| Crystal | Symmetry | Functional | Result |
|---|---|---|---|
| InGaN2 | R3m | MS2 | unit cell volume (hexagonal axes) 160.9 Å³; number of atoms in the cell 12 |
| PbCaTe2 | P4/mmm | HSE06 | unit cell volume (Z = 1) 134.7 Å³ |
| La2AlSi2 | Immm | AM05 | unit cell volume (10 atoms) 226.1 Å³; volume per atom 22.61 Å³ |
| CrFe | Pmma | PET-OMat-S (machine-learned potential) | unit cell volume 44.01 Å³; number of formula units Z 2 |
| MoTlBr6 | Fm-3m | WC | unit cell volume 1476 Å³; number of formula units Z 4 |
| Hf2ZrNbN4 | P-6m2 | r2SCAN | unit cell volume (8 atoms) 91.74 Å³ |
| geikielite (MgTiO3) | R-3 | AM05 | unit cell volume (hexagonal axes) 307.5 Å³; number of atoms in the cell 30; volume per atom 10.25 Å³ |
| Fe3Pt4Ga | Pmmm | r2SCAN | unit cell volume 113.0 Å³; number of formula units Z 1 |
| SrHfCu10 | P6/mmm | LDA | unit cell volume (12 atoms) 162.1 Å³ |
| Nb2FeC | P63/mmc | r2SCAN | unit cell volume 111.5 Å³; number of atoms in the cell 8; volume per atom 13.94 Å³ |
| NaLi2Ca3Mg3SbAs2Te3 | P31m | r2SCAN | unit cell volume (15 atoms) 396.4 Å³ |
| AgB | P-3m1 | r2SCAN | unit cell volume 51.54 Å³; number of formula units Z 2 |